DFT results

| Crystal | Symmetry | System | Theory | Remark | Formation energy with Fermi level in mid gap [eV] |
|---|---|---|---|---|---|
| As2SeS2 | P21/c | Se on As's site, site 4e at 0.05 0.13 0.28, in the growth that favours it most | r2SCAN+rVV10 with HSE06 band edges | - | 0.95 |
| zinc-blende ZnSe | F-43m | Fe on Zn's site, in the growth that favours it most | r2SCAN with HSE06 band edges | - | 0.34 |
| α-BaZn₂As₂ | - | carbon dopant on an arsenic site (C_{As}), 4c site (0.35, 0.25, 0.04), most favorable growth conditions for this defect | r2SCAN with HSE06 band edges | - | 2.25 |
| stannite Cu2ZnSiS4 | I-42m | Fe on Zn's site, in the growth that favours it most | r2SCAN with HSE06 band edges | further charges may be stable | -0.08 |
| gamma-Sr₂GeSe₄ | - | nickel dopant on a germanium site (Ni_{Ge}), growth conditions giving the lowest defect formation energy | r2SCAN+rVV10 with HSE06 band edges | - | 1.79 |
| Na₃SiSe₄ | No. 14 | sulfur dopant on a selenium site (S_{Se}), 4e site at (0.34, 0.23, 0.44), most favorable growth conditions for the defect | r2SCAN+rVV10 with HSE06 band edges | further charges may be stable | 0.05 |
| PbUO₄ | No. 57 | chlorine dopant on an oxygen site (Cl_{O}), 8e site at (0.3, 0.09, 0.58), most favorable growth conditions for the defect | r2SCAN with HSE06 band edges | - | 1.34 |
| CaAl2Si2-type BaMg₂As₂ | - | carbon dopant on an arsenic site (C_{As}), growth conditions giving the lowest defect formation energy | r2SCAN+rVV10 with HSE06 band edges | - | 2.36 |
| kyanite (Al₂SiO₅) | - | hydrogen interstitial (Hᵢ), growth conditions giving the lowest defect formation energy | r2SCAN with HSE06 band edges | - | 1.80 |
| La₃ZnAlS₇ | No. 173 | zirconium dopant on a lanthanum site (Zr_{La}), growth conditions giving the lowest defect formation energy | r2SCAN with HSE06 band edges | further charges may be stable | 1.19 |
| CuGaSeS | No. 24 | selenium antisite on the sulfur site (Se_{S}), growth conditions giving the lowest defect formation energy | r2SCAN with HSE06 band edges | - | 0.01 |
| Mg₄TeSe₃ | No. 160 | bromine dopant on a selenium site (Br_{Se}), Wyckoff 3a (0, 0, 0.55), at the chemical potential limit that most favors the defect | r2SCAN+rVV10 with HSE06 band edges | - | 0.13 |